Simulation summary

formula	space group	functional	remark	result
AsN2F5	Immm	rVV10	-	unit cell volume 251.5 Å³; number of atoms in the cell 16; volume per atom 15.72 Å³
Li2TaNbO6	R3, rhombohedral	GGA-PBE	-	unit-cell volume (hexagonal axes) 325.5 Å³; number of formula units Z 3
Cd4SSeTe2	P3m1, trigonal	MACE-MPA-0 (machine-learned potential)	-	volume of the conventional unit cell 259.9 Å³; number of atoms in the cell 8; volume per atom 32.48 Å³
GaAlO3	Pna21, orthorhombic	r²SCAN	-	unit cell volume 381.2 Å³; number of formula units Z 8; volume per atom 9.530 Å³
SrCuGe2	R-3m	r²SCAN	-	unit cell volume (hexagonal axes) 253.4 Å³; number of formula units Z 3
RbAgS	P63/mmc, hexagonal	PET-OMat-S+D3(BJ) (machine-learned potential)	-	unit cell volume 158.8 Å³; number of atoms in the cell 6
CoZn3	I4/mmm, tetragonal	r²SCAN	-	unit cell volume (8 atoms) 101.7 Å³
Sn2CGe	P63mc, hexagonal	r²SCAN	-	volume of the unit cell 176.1 Å³; number of formula units Z 2; volume per atom 22.02 Å³
Ti3Fe3Ir3In2Ga	Imm2, orthorhombic	r²SCAN	-	volume of the unit cell (24 atoms) 341.7 Å³
WMoN2	Amm2, orthorhombic	PET-OMAD-S (machine-learned potential)	-	unit cell volume (32 atoms) 319.9 Å³
Ca2BiMnO6	P21/c	r²SCAN	-	unit-cell volume (Z = 2) 245.0 Å³
TiV3	P4/nmm, tetragonal	SevenNet-l3i5 (machine-learned potential)	-	unit cell volume (Z = 2) 114.0 Å³; volume per atom 14.26 Å³
Na2Sn3B3N3Se4	P321, trigonal	r2SCAN+rVV10	-	conventional cell volume 297.1 Å³; number of atoms in the cell 15
BaY	P-6m2, hexagonal	PET-OMat-S (machine-learned potential)	-	cell volume 85.55 Å³; number of atoms in the cell 2
SrCaZr2O6	P4/mmm, tetragonal	GGA-PBEsol	-	unit cell volume 139.5 Å³; number of formula units Z 1; volume per atom 13.95 Å³
Sn2SSe	P21/c, monoclinic	rev-vdW-DF2	-	conventional cell volume 417.9 Å³; number of atoms in the cell 16; volume per atom 26.12 Å³
La3AuSi3	Imm2	r²SCAN	-	unit cell volume (Z = 2) 350.4 Å³
WMoSe4	R3m, rhombohedral	GFN1-xTB (tight binding)	doubtful: it relaxed to a cell whose proportions differ from the given one's by over 8%	unit cell volume (hexagonal axes) 346.2 Å³; number of formula units Z 3; volume per atom 19.23 Å³
Mg2ZnCl6	Cm, monoclinic	r²SCAN	-	unit cell volume 410.0 Å³; number of formula units Z 2
Al2WO5	P21/c, monoclinic	r²SCAN	-	volume of the unit cell 606.7 Å³; number of atoms in the cell 64; volume per atom 9.480 Å³
KP3I4	P21/c, monoclinic	r2SCAN+rVV10	-	unit cell volume 1156 Å³; number of atoms in the cell 32
hemimorphite (Zn4Si2O7(OH)2·H2O)	-	HSE06+D3	-	unit cell volume 455.6 Å³; number of atoms in the cell 40
BaSc31S32	P4/mmm, tetragonal	r²SCAN	-	conventional cell volume (Z = 1) 1158 Å³
Nb2PtAl3	P63/mmc, hexagonal	r²SCAN	-	volume of the unit cell (12 atoms) 186.7 Å³
ZrMo6S8	P-1, triclinic	r²SCAN	-	conventional cell volume 555.3 Å³; number of formula units Z 2
CoZnSi	P21/m, monoclinic	HSE	-	conventional cell volume 80.93 Å³; number of atoms in the cell 6
MgZnSe2	P3m1, trigonal	GGA-PBEsol	-	cell volume V (4 atoms) 97.02 Å³
TiRh3H	Pm-3m, cubic	r²SCAN	-	unit-cell volume 58.10 Å³; number of formula units Z 1
Y6PdBr10	P-1	r2SCAN+rVV10	-	cell volume (Z = 1) 523.4 Å³
SrRh2Zn3	P6/mmm	r²SCAN	-	unit cell volume (6 atoms) 106.9 Å³
CsNbWO5F2	Pmn21	r2SCAN+rVV10	-	cell volume V (Z = 2) 312.4 Å³; volume per atom 15.62 Å³
TiSnS2Se2	C2/m, monoclinic	r2SCAN+D3(BJ)	-	unit cell volume (12 atoms) 277.8 Å³